Calculated properties

Within HSE06 hybrid DFT, Zr2TiCo4As4 [Pm] is found to have a calculated band gap of 0.0 eV.